Simulation summary

DFT (r2SCAN) gives La2RhGe6 in P-3m1 a bulk modulus of 85 GPa.